Simulation summary

We ran r2SCAN+rVV10 on Bi2HgO4 [C2/m, #12] and found that its mean Bader basin volume (Bi) is 19.1 Å³, its mean Bader basin volume (Hg) is 21.8 Å³ and its mean Bader basin volume (O) is 13.7 Å³.
When Ag5TeO5 [C2/m, #12] is calculated with r2SCAN, the mean Bader basin volume (Ag) is 19.1 Å³, the mean Bader basin volume (Te) is 8.5 Å³ and the mean Bader basin volume (O) is 11.9 Å³.
When Rb2NaNbOF5 [I4mm] is calculated with r2SCAN, the mean Bader basin volume (Rb) is 24.3 Å³, the mean Bader basin volume (Na) is 7.9 Å³, the mean Bader basin volume (Nb) is 10.7 Å³, the mean Bader basin volume (O) is 16.7 Å³ and the mean Bader basin volume (F) is 15.4 Å³.
When Sc2OsPt [Fm-3m, #225] is calculated with r2SCAN, the mean Bader basin volume (Sc) is 9.6 Å³, the mean Bader basin volume (Os) is 24.3 Å³ and the mean Bader basin volume (Pt) is 23.9 Å³.
When La6Ir3Au [P21/m, #11] is calculated with r2SCAN, the mean Bader basin volume (La) is 26.0 Å³, the mean Bader basin volume (Ir) is 35.3 Å³ and the mean Bader basin volume (Au) is 37.8 Å³.
When MgZn4 [Cmcm, #63] is calculated with r2SCAN, the mean Bader basin volume (Mg) is 6.1 Å³ and the mean Bader basin volume (Zn) is 18.0 Å³.
We ran r2SCAN on BaAgScSeS2 [Cmcm] and found that its mean Bader basin volume (Ag) is 18.6 Å³, its mean Bader basin volume (Ba) is 26.5 Å³, its mean Bader basin volume (Sc) is 11.0 Å³, its mean Bader basin volume (Se) is 28.5 Å³ and its mean Bader basin volume (S) is 29.8 Å³.
We ran r2SCAN on CoIr3 [R-3m, #166] and found that its mean Bader basin volume (Co) is 10.2 Å³ and its mean Bader basin volume (Ir) is 14.6 Å³.
When K2ScCl5 [Pnma, #62] is calculated with r2SCAN+rVV10, the mean Bader basin volume (K) is 21.9 Å³, the mean Bader basin volume (Sc) is 9.5 Å³ and the mean Bader basin volume (Cl) is 32.3 Å³.
We ran r2SCAN on LiAgPtF6 [P-31c, #163] and found that its mean Bader basin volume (Li) is 3.0 Å³, its mean Bader basin volume (Ag) is 19.8 Å³, its mean Bader basin volume (Pt) is 12.4 Å³ and its mean Bader basin volume (F) is 14.4 Å³.
When Ti2AuGa2 [P4/mbm] is calculated with r2SCAN, the mean Bader basin volume (Ti) is 11.6 Å³, the mean Bader basin volume (Au) is 24.4 Å³ and the mean Bader basin volume (Ga) is 16.9 Å³.
We ran r2SCAN on La4InAl3 [R-3m, #166] and found that its mean Bader basin volume (La) is 25.7 Å³, its mean Bader basin volume (In) is 33.1 Å³ and its mean Bader basin volume (Al) is 30.9 Å³.
We ran r2SCAN on MgSc3Zr2N6 [C2/m, #12] and found that its mean Bader basin volume (Mg) is 4.8 Å³, its mean Bader basin volume (Sc) is 8.8 Å³, its mean Bader basin volume (Zr) is 10.8 Å³ and its mean Bader basin volume (N) is 14.2 Å³.
We ran r2SCAN on La5Ru2In [I4/mcm, #140] and found that its mean Bader basin volume (La) is 26.8 Å³, its mean Bader basin volume (Ru) is 28.0 Å³ and its mean Bader basin volume (In) is 43.7 Å³.
When BaPd4B [P6/mmm, #191] is calculated with r2SCAN, the mean Bader basin volume (Ba) is 22.9 Å³, the mean Bader basin volume (Pd) is 18.4 Å³ and the mean Bader basin volume (B) is 7.5 Å³.
When YPtAg2 [I4/mmm, #139] is calculated with r2SCAN, the mean Bader basin volume (Y) is 13.8 Å³, the mean Bader basin volume (Pt) is 23.9 Å³ and the mean Bader basin volume (Ag) is 18.8 Å³.
We ran r2SCAN+rVV10 on CoVSe4 [Pmn21, #31] and found that its mean Bader basin volume (Co) is 10.0 Å³, its mean Bader basin volume (V) is 9.3 Å³ and its mean Bader basin volume (Se) is 24.2 Å³.
We ran r2SCAN on BaCaAu2In2 [P-3m1, #164] and found that its mean Bader basin volume (Ba) is 30.1 Å³, its mean Bader basin volume (Ca) is 13.6 Å³, its mean Bader basin volume (Au) is 33.4 Å³ and its mean Bader basin volume (In) is 27.4 Å³.
When CdPtSbO6 [P-31c, #163] is calculated with r2SCAN, the mean Bader basin volume (Cd) is 14.5 Å³, the mean Bader basin volume (Pt) is 11.9 Å³, the mean Bader basin volume (Sb) is 9.3 Å³ and the mean Bader basin volume (O) is 12.9 Å³.
We ran r2SCAN+rVV10 on Sr2MnAlTe5 [Cmc21] and found that its mean Bader basin volume (Sr) is 20.7 Å³, its mean Bader basin volume (Mn) is 14.4 Å³, its mean Bader basin volume (Al) is 8.1 Å³ and its mean Bader basin volume (Te) is 44.6 Å³.
We ran r2SCAN on BaBiBO4 [P21/m, #11] and found that its mean Bader basin volume (Ba) is 24.5 Å³, its mean Bader basin volume (Bi) is 20.6 Å³, its mean Bader basin volume (B) is 1.2 Å³ and its mean Bader basin volume (O) is 14.5 Å³.
When MgMn2(BO3)2 [R-3, #148] is calculated with r2SCAN+U, the mean Bader basin volume (Mg) is 4.7 Å³, the mean Bader basin volume (Mn) is 10.0 Å³, the mean Bader basin volume (B) is 1.5 Å³ and the mean Bader basin volume (O) is 13.3 Å³.
We ran r2SCAN+U on Ca2FeSbO6 [I4/m, #87] and found that its mean Bader basin volume (Ca) is 11.9 Å³, its mean Bader basin volume (Fe) is 7.2 Å³, its mean Bader basin volume (Sb) is 8.5 Å³ and its mean Bader basin volume (O) is 13.0 Å³.
When CaCu5-type NdIr5 is calculated with r2SCAN, the mean Bader basin volume (Nd) is 17.6 Å³ and the mean Bader basin volume (Ir) is 17.5 Å³.